Computed values

Within r²SCAN+U, jacobsite (MnFe2O4) is found to have a total magnetization of 5.00 μB per formula unit.
Within HSE06, calcium tin nitride (Ca7SnN6) in Ibam is found to have a total magnetization of 0.00 μB per formula unit.
gadolinium titanium oxide (Gd2Ti4O11) in C2/c was studied in r2SCAN, where its total magnetization equals 0.00 μB per formula unit.
Within r2SCAN, V6Mo2FeO18 in C2 (remark: another spin order may be lower) is found to have a total magnetization of 11.99 μB per formula unit.
Within r2SCAN, actinium hafnium niobium nitride (AcHf2NbN4) in R-3m is found to have a total magnetization of 0.00 μB per formula unit.
Within r2SCAN, Tl2VCl5F in I4mm (remark: other calculations of this phase find no net moment) is found to have a total magnetization of 1.00 μB per formula unit.
manganese silver phosphide (MnAgP) in P-62m was studied in RPBE (remark: not the ground state), where its total magnetization equals 4.39 μB per formula unit.
Re3Se4Te2 in P-3m1 was studied in PBEsol+SOC (remark: another spin order may be lower), where its total magnetization equals 2.00 μB per formula unit.